{"compound": "wurtzite AlN", "system": "Ge–Sc complex (Ge_Al–Sc_Al)", "method": "HSE", "remark": "some electrons of Ge_Al–Sc_Al(-2) may be the host's own", "net spin moment (charge -2) [μB]": 1}